Q: What does PBEsol give for cubic cesium calcium bromide?
A: The lowest optical phonon at the zone centre (negative if imaginary) is 28.32 cm⁻¹.

Task: estimate the PET-OMAD-S (machine-learned potential) result for SrI2 (space group Fm-3m).
Answer: lowest optical phonon at the zone centre (negative if imaginary) 80.09 cm⁻¹

Q: What does MACE-MPA-0 (machine-learned potential) give for TiNb2Ru3 (space group P4/mmm)?
A: The lowest optical phonon at the zone centre (negative if imaginary) is 58.08 cm⁻¹.

Task: estimate the PET-OMAD-S (machine-learned potential) result for HfMoC (space group R3m).
Answer: lowest optical phonon at the zone centre (negative if imaginary) 158.6 cm⁻¹

Task: estimate the r2SCAN result for ordered Ti0.5Zr0.5Ni (space group Fm-3m).
Answer: lowest optical phonon at the zone centre (negative if imaginary) -35.88 cm⁻¹

Q: What does r2SCAN give for AuLi (space group P63/mmc)?
A: The lowest optical phonon at the zone centre (negative if imaginary) is 79.33 cm⁻¹.

Q: What does PBEsol give for RuCu (space group P-6m2)?
A: The lowest optical phonon at the zone centre (negative if imaginary) is 127.0 cm⁻¹, the resistivity from phonons at 300 K (in the basal plane) is 12.97 μΩ cm, the resistivity from phonons at 300 K (along c) is 17.93 μΩ cm, the electron-phonon coupling constant λ is 0.638 and the electrons' mean free path at 300 K is 3.706 nm.

Q: What does r2SCAN give for TaVMoP3 (space group P3m1)?
A: The lowest optical phonon at the zone centre (negative if imaginary) is 145.6 cm⁻¹.

Q: What does r2SCAN give for ordered Hf0.5Ti0.5C (space group P4/nmm)?
A: The lowest optical phonon at the zone centre (negative if imaginary) is 127.5 cm⁻¹.

Q: What does PBEsol give for ordered Cd0.5Zn0.5S (space group P3m1) (uniaxial strain ε = -1% along [0001])?
A: The lowest optical phonon at the zone centre (negative if imaginary) is 48.93 cm⁻¹, the mean electronic relative permittivity is 6.165 and the long-wavelength refractive index (mean over directions) is 2.483.

Task: estimate the Tersoff (force field) result for zinc-blende Si0.5Ge0.5 ((001)-plane biaxial strain: -0.8%).
Answer: lowest optical phonon at the zone centre (negative if imaginary) 447.3 cm⁻¹

Q: What does PBEsol give for AlB2P2As (space group I-4m2) (uniaxial strain ε = +1% along [001])?
A: The lowest optical phonon at the zone centre (negative if imaginary) is 144.2 cm⁻¹, the mean lattice thermal conductivity at 300 K is 110.7 W/(m K), the lattice thermal conductivity across the c axis at 300 K is 133.1 W/(m K) and the mean lattice thermal conductivity at 300 K with a single isotope of each element is 112.9 W/(m K).

Q: What does r2SCAN give for ordered Hf0.5Ti0.5N (space group P-6m2)?
A: The lowest optical phonon at the zone centre (negative if imaginary) is 189.7 cm⁻¹, the resistivity from phonons at 300 K (in the basal plane) is 36.20 μΩ cm, the resistivity from phonons at 300 K (along c) is 14.65 μΩ cm, the electron-phonon coupling constant λ is 0.420 and the electrons' mean free path at 300 K is 7.173 nm.

Q: What does PBEsol give for TaWMoP3 (space group P3m1)?
A: The lowest optical phonon at the zone centre (negative if imaginary) is 127.5 cm⁻¹, the resistivity from phonons at 300 K (in the basal plane) is 21.07 μΩ cm, the resistivity from phonons at 300 K (along c) is 13.48 μΩ cm, the electron-phonon coupling constant λ is 0.319 and the electrons' mean free path at 300 K is 7.585 nm.

Task: estimate the PET-OMat-S (machine-learned potential) result for HfSiC2 (space group P3m1).
Answer: lowest optical phonon at the zone centre (negative if imaginary) 150.5 cm⁻¹

Task: estimate the r2SCAN result for W2Mo (space group P-3m1).
Answer: lowest optical phonon at the zone centre (negative if imaginary) 164.3 cm⁻¹, resistivity from phonons at 300 K (in the basal plane) 5.260 μΩ cm, resistivity from phonons at 300 K (along c) 5.186 μΩ cm, electron-phonon coupling constant λ 0.303 and electrons' mean free path at 300 K 16.46 nm

Task: estimate the PBEsol result for TiNi2Sn (space group Fm-3m) (P = 2 GPa).
Answer: lowest optical phonon at the zone centre (negative if imaginary) 121.5 cm⁻¹

Q: What does PBEsol give for ordered Sc0.5Ga0.5N (space group R-3m)?
A: The lowest optical phonon at the zone centre (negative if imaginary) is 136.9 cm⁻¹.

Task: estimate the PBEsol result for rhombohedral aluminum carbide (space group R-3m).
Answer: lowest optical phonon at the zone centre (negative if imaginary) 167.1 cm⁻¹, mean lattice thermal conductivity at 300 K 26.24 W/(m K), lattice thermal conductivity across the c axis at 300 K 27.01 W/(m K), lattice thermal conductivity along the c axis at 300 K 24.69 W/(m K) and mean lattice thermal conductivity at 300 K with a single isotope of each element 26.29 W/(m K)

Task: estimate the LDA result for BAl2P2As (space group I-4m2).
Answer: lowest optical phonon at the zone centre (negative if imaginary) 94.62 cm⁻¹

Task: estimate the r2SCAN result for VWCN (space group P3m1).
Answer: lowest optical phonon at the zone centre (negative if imaginary) 244.1 cm⁻¹

Task: estimate the PET-OMAD-S (machine-learned potential) result for CaAgGe (space group P-62m).
Answer: lowest optical phonon at the zone centre (negative if imaginary) 74.95 cm⁻¹

Q: What does PBE give for AlBP2 (space group P-4m2) (-0.75% biaxial strain in the (110) plane)?
A: The lowest optical phonon at the zone centre (negative if imaginary) is 188.1 cm⁻¹.

Task: estimate the PET-MAD-S 1.6 (machine-learned potential) result for L12 scandium trialuminide (P = 10 GPa).
Answer: lowest optical phonon at the zone centre (negative if imaginary) 251.3 cm⁻¹